Simulation summary

Crystal	Symmetry	Case	Theory	Result
rhombohedral magnesium aluminum titanium oxide MgAl<sub>2</sub>TiO<sub>6</sub>	No. 146	-	r2SCAN meta-GGA	upper-bound estimate of the polarization reversal barrier E<sub>b</sub> 148 meV atom⁻¹; upper bound to the double-well depth of the polar distortion 66.5 meV atom⁻¹; intrinsic coercive field E<sub>c</sub> (upper bound) 41.2 MV/cm; energy difference ΔE (non-polar reference minus polar structure) 148 meV atom⁻¹
trigonal potassium rhodium ruthenium chloride KRhRuCl<sub>6</sub>	No. 149	-	r2SCAN+rVV10	NN Rh–Cl separation 2.36 Å; NN Ru–Cl separation 2.38 Å; NN K–Cl separation 3.07 Å
rhombohedral ordered Cd<sub>0.75</sub>Zn<sub>0.25</sub>S<sub>0.25</sub>Te<sub>0.75</sub>	No. 160	-	r2SCAN+D3(BJ)	m<sub>e</sub>* 0.12 m_e
tetragonal CuAl<sub>3</sub>P<sub>2</sub>Se<sub>2</sub>	No. 115	-	Boltzmann equation in the hybrid HSE06	relative coherence contribution to the lattice thermal conductivity at 300 K (BTE, HSE06) 1.19 %; HSE06 Boltzmann-transport lattice thermal conductivity anisotropy (highest/lowest direction) at 300 K 2.56; lattice thermal conductivity along the least conductive direction at 300 K (BTE, HSE06) 4.19 W/m·K; average phonon broadening relative to mode frequency at 300 K from the BTE with the HSE06 hybrid functional 1.11 %; mean phonon thermal conductivity at 300 K from Boltzmann transport with the HSE06 hybrid functional 8.55 W/m·K; directionally averaged HSE06 κ<sub>L</sub> at 300 K with 20 nm grains 2.95 W/m·K
SnSi3O8	Cmmm	on the lattice of GeSi3O8	r2SCAN meta-GGA	avg. NN distance r<sub>NN</sub> 1.765 Å; average Sn-site bond length (6 nearest neighbors) 1.951 Å
monoclinic rubidium thallium molybdenum chloride RbTl<sub>2</sub>MoCl<sub>8</sub>	No. 10	-	r2SCAN+U+rVV10	formation energy relative to the convex hull 97 meV atom⁻¹; ρ<sub>calc</sub> 4.31 g cm⁻³; formation energy E<sub>f</sub> calculated with spin–orbit coupling (SOC) -1.214 eV per atom
tetragonal Ta-Nb-V compound Ta<sub>2</sub>NbV	No. 123	-	r2SCAN meta-GGA	V<sub>zz</sub>(Ta) -0.46 ×10²¹ V/m²; asymmetry parameter η of the Ta EFG tensor 0.00; abs(C<sub>Q</sub>) for Ta 35.6 MHz; highest Ta NQR frequency 7.63 MHz; V<sub>zz</sub>(Nb) -1.95 ×10²¹ V/m²; asymmetry parameter η of the Nb EFG tensor 0.00
rhombohedral rubidium magnesium cadmium arsenide RbMg<sub>2</sub>Cd<sub>2</sub>As<sub>3</sub>	No. 166	-	r2SCAN+rVV10 shifted to the HSE06 gap	calculated energy difference ΔE (absorption onset minus band gap) 0.05 eV; absorption threshold for vertical transitions at α = 10 μm⁻¹ 2.05 eV; direct optical absorption coefficient α at λ = 589 nm 11 per μm; limiting efficiency of a 0.5-micrometre-thick solar cell based on the direct absorption spectrum 25.9 %